Task: estimate the hybrid DFT (HSE06) result for RbU2O6 in Ima2.
Answer: calculated Eg^dir 2.89 eV